## PtSb on Ge(001)
r2SCAN with HSE06 band edges results
remark: this method failed its lab check
Schottky barrier Φ_n: 0.70 eV
Schottky barrier Φ_p: -0.04 eV

## Te substituting for Si at the TiSi(101)/Si(001) interface, 1.69×10¹⁴ cm⁻²
r2SCAN results
remark: a nearly equal site gives another shift; a lone dopant may differ; an idealized interface; this method failed its lab check
Schottky barrier height for electrons: 0.40 eV
p-type Schottky barrier height: 0.38 eV

## copper(111)/BaO-terminated barium zirconate (001) interface
r2SCAN+rVV10 with HSE06 band edges results
Schottky barrier Φ_n: 1.69 eV

## face-centered cubic aluminum(110) on monoclinic yttrium tantalate (010), lattice match 2
r2SCAN+rVV10 with HSE06 band edges results
remark: this method failed a lab check: a barrier's change between two metals on one substrate
Schottky barrier Φ_n: 0.365 eV
Schottky barrier Φ_p: 5.27 eV

## P-6m2 TaN(11-20) on I-42d AgInS2(103), fit 2
r2SCAN+rVV10 with HSE06 band edges results
remark: this method failed a lab check: a barrier's change between two metals on one substrate
Schottky barrier Φ_n: 0.214 eV
Schottky barrier Φ_p: 1.24 eV

## rhodium(001)/ceria(111) interface
r2SCAN+rVV10 with HSE06 band edges results
Schottky barrier Φ_n: 0.87 eV

## A15 tungsten(110) on orthorhombic ScAlN2(110) [wurtzite (10-10)], lattice match 2
r2SCAN+rVV10 with HSE06 band edges results
remark: this method failed a lab check: a barrier's change between two metals on one substrate
Schottky barrier Φ_n: 1.40 eV
Schottky barrier Φ_p: 2.81 eV

## monolayer α-In2Se3 (octahedral In down) on Cr(110)
r2SCAN+rVV10 with HSE06 band edges results
remark: the sheet didn't stay whole; this method failed a lab check: a barrier's change between two contacts, against spectra
Schottky barrier Φ_n: 0.455 eV
Schottky barrier Φ_p: 1.083 eV

## β-Ga2O3(100) covered by TiRe
r2SCAN with HSE06 band edges results
remark: this method failed its lab check
Schottky barrier Φ_n: 0.71 eV
Schottky barrier Φ_p: 3.47 eV

## silicon(110) covered by trimolybdenum silicide, with Ge segregated at the interface
r2SCAN with HSE06 band edges results
remark: this method failed its lab check
Schottky barrier Φ_n: 0.51 eV
Schottky barrier Φ_p: 0.61 eV

## Ag(111) on CaWO4(112) (scheelite structure)
r2SCAN+rVV10 with HSE06 band edges results
Schottky barrier Φ_n: 1.37 eV

## SiGe(100) covered by titanium digermanide
r2SCAN with HSE06 band edges results
Schottky barrier Φ_n: 0.75 eV
Schottky barrier Φ_p: 0.29 eV